First-principles data

GGA-PBEsol gives Cu3Au-type VIr₃ a conventional cell volume (Z = 1) of 54.71 Å³ and a volume per atom of 13.68 Å³.

r2SCAN+D3(BJ)-ATM gives w-BN (P63mc) a conventional cell volume (Z = 2) of 23.48 Å³.

MS0 predicts that Hf1 Ir2 Zn1 (Fm3̄m, #225) has a conventional cell volume of 240.0 Å³ and a number of atoms in the cell of 16.

SevenNet-l3i5 (machine-learned potential) gives TaWGeSi3 (Amm2) a conventional cell volume of 175.2 Å³ and a number of formula units Z of 2.

r²SCAN predicts that Au6 Ba2 Sn1 Zn1 (C2/m, #12) has a conventional cell volume (Z = 2) of 518.0 Å³.

GGA-PBEsol gives Ge1 Ru1 Sm1 (P4/nmm, #129) a conventional cell volume (6 atoms) of 120.2 Å³.

r2SCAN+D3(BJ) predicts that Y5Sc3C2N2S4 (Cm) has a conventional cell volume of 538.4 Å³ and a number of atoms in the cell of 32.

SevenNet-0 (machine-learned potential) gives half-Heusler LuNiSb (F-43m) a conventional cell volume of 246.4 Å³ and a number of atoms in the cell of 12.